Calculated properties

## Sn3In2Si2 (Cmc2_1)
r²SCAN results
volume of the unit cell (Z = 4): 765.0 Å³